* tetragonal Mo5Ta4V [#123]: r²SCAN E_hull 31 meV/atom, cohesive energy 6.63 eV atom⁻¹, DOS at E_F 0.64 per eV per atom, unrenormalized Sommerfeld coefficient γ_0 15.1 mJ/(mol K²), mass density 12.87 g/cc, formation energy with SOC -0.170 eV atom⁻¹
* Hf2Cu2Sn [P4/mbm]: r²SCAN E_hull 0.0 meV/atom, cohesive energy 5.07 eV atom⁻¹, DOS at E_F 0.30 per eV per atom, unrenormalized Sommerfeld coefficient γ_0 3.55 mJ/(mol K²), mass density 11.4 g/cc, formation energy with SOC -0.314 eV atom⁻¹
* cubic LaPRh [#198]: r²SCAN E_hull 8 meV/atom, cohesive energy 5.64 eV atom⁻¹, DOS at E_F 0.41 per eV per atom, unrenormalized Sommerfeld coefficient γ_0 2.94 mJ/(mol K²), mass density 7.24 g/cc
* orthorhombic CoScZr2 [#62]: r²SCAN E_hull 64 meV/atom, cohesive energy 5.15 eV atom⁻¹, DOS at E_F 0.88 per eV per atom, unrenormalized Sommerfeld coefficient γ_0 8.32 mJ/(mol K²), mass density 5.88 g/cc
* La2AlGe [P21/m]: r²SCAN E_hull 34 meV/atom, cohesive energy 4.58 eV atom⁻¹, DOS at E_F 0.37 per eV per atom, unrenormalized Sommerfeld coefficient γ_0 3.44 mJ/(mol K²), mass density 5.55 g/cc
* monoclinic Ca4InMg [#12]: r²SCAN E_hull 52 meV/atom, cohesive energy 2.31 eV atom⁻¹, DOS at E_F 0.69 per eV per atom, unrenormalized Sommerfeld coefficient γ_0 9.78 mJ/(mol K²), mass density 2.44 g/cc
* hexagonal Al3RhSc3Sn2 [#189]: r²SCAN E_hull 35 meV/atom, cohesive energy 4.63 eV atom⁻¹, DOS at E_F 0.30 per eV per atom, unrenormalized Sommerfeld coefficient γ_0 6.39 mJ/(mol K²), mass density 5.28 g/cc, formation energy with SOC -0.760 eV atom⁻¹
* TiRhPtZn [F-43m]: r²SCAN E_hull 64 meV/atom, cohesive energy 5.14 eV atom⁻¹, DOS at E_F 0.80 per eV per atom, unrenormalized Sommerfeld coefficient γ_0 7.52 mJ/(mol K²), mass density 11.89 g/cc, formation energy with SOC -0.808 eV atom⁻¹
* monoclinic Ca8MgSr4 [#12]: r²SCAN E_hull 42 meV/atom, cohesive energy 1.94 eV atom⁻¹, DOS at E_F 1.15 per eV per atom, unrenormalized Sommerfeld coefficient γ_0 35.1 mJ/(mol K²), mass density 1.96 g/cc
* monoclinic In3MgNi [#11]: r²SCAN E_hull 69 meV/atom, cohesive energy 2.82 eV atom⁻¹, DOS at E_F 0.34 per eV per atom, unrenormalized Sommerfeld coefficient γ_0 4.05 mJ/(mol K²), mass density 6.82 g/cc
* monoclinic CS2Se3Y6 [#12]: r²SCAN E_hull 0.0 meV/atom, cohesive energy 5.77 eV atom⁻¹, DOS at E_F 0.33 per eV per atom, unrenormalized Sommerfeld coefficient γ_0 9.4 mJ/(mol K²), mass density 5.37 g/cc
* RhSnIrO6 [P42nm]: r²SCAN E_hull 69 meV/atom, cohesive energy 4.86 eV atom⁻¹, DOS at E_F 0.15 per eV per atom, unrenormalized Sommerfeld coefficient γ_0 3.24 mJ/(mol K²), mass density 8.47 g/cc, formation energy with SOC -1.220 eV atom⁻¹
* tetragonal Fe3Ir12Mn [#123]: r²SCAN E_hull 27 meV/atom, cohesive energy 6.54 eV atom⁻¹, DOS at E_F 0.79 per eV per atom, unrenormalized Sommerfeld coefficient γ_0 29.9 mJ/(mol K²), mass density 19 g/cc, formation energy with SOC -0.131 eV atom⁻¹
* Pd2Zn4GaAl [P-6m2]: r²SCAN E_hull 58 meV/atom, cohesive energy 2.94 eV atom⁻¹, DOS at E_F 0.21 per eV per atom, unrenormalized Sommerfeld coefficient γ_0 4.00 mJ/(mol K²), mass density 7.72 g/cc
* orthorhombic LaPdPtZn2 [#44]: r²SCAN E_hull 99 meV/atom, cohesive energy 4.06 eV atom⁻¹, DOS at E_F 0.48 per eV per atom, unrenormalized Sommerfeld coefficient γ_0 5.65 mJ/(mol K²), mass density 9.86 g/cc, formation energy with SOC -0.709 eV atom⁻¹
* tetragonal Ir3La2P4Rh [#115]: r²SCAN E_hull 8 meV/atom, cohesive energy 6.00 eV atom⁻¹, DOS at E_F 0.50 per eV per atom, unrenormalized Sommerfeld coefficient γ_0 11.8 mJ/(mol K²), mass density 10.53 g/cc, formation energy with SOC -1.167 eV atom⁻¹
* Ag9Al2Sn [P4/mmm]: r²SCAN E_hull 58 meV/atom, cohesive energy 3.02 eV atom⁻¹, DOS at E_F 0.30 per eV per atom, unrenormalized Sommerfeld coefficient γ_0 8.5 mJ/(mol K²), mass density 9.10 g/cc, formation energy with SOC 0.005 eV atom⁻¹
* monoclinic Ga4La3Mg2 [#12]: r²SCAN E_hull 72 meV/atom, cohesive energy 3.52 eV atom⁻¹, DOS at E_F 0.49 per eV per atom, unrenormalized Sommerfeld coefficient γ_0 10.44 mJ/(mol K²), mass density 5.43 g/cc
* tetragonal Ge4La2Ni3Zn [#115]: r²SCAN E_hull 7 meV/atom, cohesive energy 4.57 eV atom⁻¹, DOS at E_F 0.43 per eV per atom, unrenormalized Sommerfeld coefficient γ_0 10.2 mJ/(mol K²), mass density 7.66 g/cc
* tetragonal CdO10Pa4 [#87]: r²SCAN E_hull 36 meV/atom, cohesive energy 7.22 eV atom⁻¹, DOS at E_F 0.36 per eV per atom, unrenormalized Sommerfeld coefficient γ_0 12.8 mJ/(mol K²), mass density 9.98 g/cc, formation energy with SOC -3.578 eV atom⁻¹
* hexagonal Al5InSr5 [#187]: r²SCAN E_hull 0.0 meV/atom, cohesive energy 3.01 eV atom⁻¹, DOS at E_F 0.58 per eV per atom, unrenormalized Sommerfeld coefficient γ_0 15.1 mJ/(mol K²), mass density 3.55 g/cc
* monoclinic Ni2SbTe3 [#12]: r²SCAN E_hull 45 meV/atom, cohesive energy 3.31 eV atom⁻¹, DOS at E_F 0.59 per eV per atom, unrenormalized Sommerfeld coefficient γ_0 8.40 mJ/(mol K²), mass density 7.51 g/cc, formation energy with SOC -0.194 eV atom⁻¹
* monoclinic B2Ta2V3 [#12]: r²SCAN E_hull 78 meV/atom, cohesive energy 6.59 eV atom⁻¹, DOS at E_F 0.65 per eV per atom, unrenormalized Sommerfeld coefficient γ_0 10.78 mJ/(mol K²), mass density 10.43 g/cc, formation energy with SOC -0.543 eV atom⁻¹
* Ca2Ni3Sn5 [Cmc21]: r²SCAN E_hull 28 meV/atom, cohesive energy 3.85 eV atom⁻¹, DOS at E_F 0.29 per eV per atom, unrenormalized Sommerfeld coefficient γ_0 6.8 mJ/(mol K²), mass density 6.97 g/cc, formation energy with SOC -0.402 eV atom⁻¹
* tetragonal ordered ZnGa0.5Al0.5 [#123]: r²SCAN E_hull 72 meV/atom, cohesive energy 2.27 eV atom⁻¹, DOS at E_F 0.29 per eV per atom, unrenormalized Sommerfeld coefficient γ_0 1.38 mJ/(mol K²), mass density 6.10 g/cc
* monoclinic Co5Ru [#8]: r²SCAN E_hull 114 meV/atom, cohesive energy 4.87 eV atom⁻¹, DOS at E_F 0.65 per eV per atom, unrenormalized Sommerfeld coefficient γ_0 9.18 mJ/(mol K²), mass density 9.69 g/cc
* monoclinic Am3O6Rb2 [#12]: r²SCAN E_hull 1 meV/atom, cohesive energy 5.01 eV atom⁻¹, DOS at E_F 0.34 per eV per atom, unrenormalized Sommerfeld coefficient γ_0 8.9 mJ/(mol K²), mass density 7.61 g/cc, formation energy with SOC -2.778 eV atom⁻¹
* triclinic Ag2CuZn9 [#2]: r²SCAN E_hull 63 meV/atom, cohesive energy 1.90 eV atom⁻¹, DOS at E_F 0.21 per eV per atom, unrenormalized Sommerfeld coefficient γ_0 6.0 mJ/(mol K²), mass density 8.08 g/cc
* CuAgAu [P21/m]: r²SCAN E_hull 39 meV/atom, cohesive energy 3.41 eV atom⁻¹, DOS at E_F 0.27 per eV per atom, unrenormalized Sommerfeld coefficient γ_0 1.89 mJ/(mol K²), mass density 13.16 g/cc, formation energy with SOC -0.026 eV atom⁻¹
* Zr2Ir4P3 [P-62m]: r²SCAN E_hull 0.0 meV/atom, cohesive energy 6.61 eV atom⁻¹, DOS at E_F 0.18 per eV per atom, unrenormalized Sommerfeld coefficient γ_0 3.78 mJ/(mol K²), mass density 12.68 g/cc, formation energy with SOC -1.026 eV atom⁻¹
* cubic MnRhZn6 [#225]: r²SCAN E_hull 29 meV/atom, cohesive energy 2.40 eV atom⁻¹, DOS at E_F 0.43 per eV per atom, unrenormalized Sommerfeld coefficient γ_0 8.08 mJ/(mol K²), mass density 8.41 g/cc
* hexagonal Ga3PdSr2 [#187]: r²SCAN E_hull 27 meV/atom, cohesive energy 3.34 eV atom⁻¹, DOS at E_F 0.64 per eV per atom, unrenormalized Sommerfeld coefficient γ_0 9.00 mJ/(mol K²), mass density 5.38 g/cc